Sb4S3 (space group R-3m)
functional: HSE06 + spin-orbit coupling
Seebeck coefficient Sa of the undoped material at 300 K: 26 μV/K
Seebeck coefficient Sa of the undoped material at 600 K: 40 μV/K
Seebeck coefficient Sa of the undoped material at 900 K: 39 μV/K

CaNi3PtB (space group P6/mmm)
functional: DFT (r2SCAN)
principal EFG component Vzz at the Ni site: -2.38 ×10²¹ V/m²
magnitude of CQ(Ni): 9.34 MHz
max. NQR freq. (Ni): 4.67 MHz
boron electric field gradient (EFG) asymmetry parameter: 0.00